GGA-PBEsol run on ZnCd2SeTe2 (P3m1) finished: lowest zone-center optical phonon frequency (negative if imaginary) = 26.54 1/cm, α_V/3 (300 K) = 6.409 ×10⁻⁶ K⁻¹, Gruneisen gamma at 300 K = 0.649, isobaric heat capacity C_p at T = 300 K = 145.86 J/(mol K), third-law entropy at 298.15 K = 270.72 J/(mol K)
r²SCAN run on CdAs2O6 (cadmium metaarsenate) (P-31m) finished: lowest zone-center optical phonon frequency (negative if imaginary) = 137.1 1/cm, α_V/3 (300 K) = 6.474 ×10⁻⁶ K⁻¹, Gruneisen gamma at 300 K = 1.068, isobaric heat capacity C_p at T = 300 K = 156.24 J/(mol K), third-law entropy at 298.15 K = 146.25 J/(mol K)